Computed values

Formula & Space group & Theory & Result \\
\hline
tetragonal HfZr$_{2}$Ni$_{4}$Bi$_{4}$ & No. 121 & DFT (r2SCAN) & average Bader volume of Hf 15.5 Å^3; average Bader volume of Zr 15.2 Å^3; average Bader volume of Ni 17.1 Å^3; average Bader volume of Bi 30.0 Å^3 \\
MgSnBi2 & I-42d, #122 & r2SCAN+rVV10 & average Bader volume of Mg 9.2 Å^3; average Bader volume of Sn 33.4 Å^3; average Bader volume of Bi 52.9 Å^3 \\
orthorhombic LaCuGa$_{4}$ & No. 63 & DFT (r2SCAN) & average Bader volume of La 21.9 Å^3; average Bader volume of Cu 15.1 Å^3; average Bader volume of Ga 19.0 Å^3 \\
Ag2O(SeO4) & Pnnm & DFT (r2SCAN) & average Bader volume of Ag 17.7 Å^3; average Bader volume of Se 8.5 Å^3; average Bader volume of O 15.5 Å^3 \\
Y8AgIn3 & P63mc & DFT (r2SCAN) & average Bader volume of Y 20.5 Å^3; average Bader volume of Ag 40.6 Å^3; average Bader volume of In 44.8 Å^3 \\
NbSe3 & P21/m & r2SCAN+rVV10 & average Bader volume of Nb 13.0 Å^3; average Bader volume of Se 24.1 Å^3 \\
orthorhombic ZrMn$_{5}$Ga$_{7}$ & No. 44 & DFT (r2SCAN) & average Bader volume of Zr 15.6 Å^3; average Bader volume of Mn 12.8 Å^3; average Bader volume of Ga 16.5 Å^3 \\
triclinic C$_{8}$H$_{11}$N$_{7}$O$_{5}$ & No. 2 & r2SCAN+rVV10 & average Bader volume of C 8.2 Å^3; average Bader volume of H 5.2 Å^3; average Bader volume of O 16.2 Å^3; average Bader volume of N 11.0 Å^3 \\
tetragonal Rh$_{4}$AuAl$_{5}$ & No. 123 & DFT (r2SCAN) & average Bader volume of Rh 21.9 Å^3; average Bader volume of Au 23.4 Å^3; average Bader volume of Al 5.4 Å^3 \\
monoclinic FeInCrF$_{6}$ & No. 5 & r2SCAN+U & average Bader volume of Fe 10.2 Å^3; average Bader volume of In 30.8 Å^3; average Bader volume of Cr 7.6 Å^3; average Bader volume of F 15.6 Å^3 \\
monoclinic Tl$_{2}$CeInCl$_{6}$ & No. 14 & r2SCAN+U & average Bader volume of Tl 33.0 Å^3; average Bader volume of Ce 20.0 Å^3; average Bader volume of In 31.4 Å^3; average Bader volume of Cl 34.8 Å^3 \\
LuAu2 & I4/mmm & DFT (r2SCAN) & average Bader volume of Lu 13.5 Å^3; average Bader volume of Au 22.9 Å^3 \\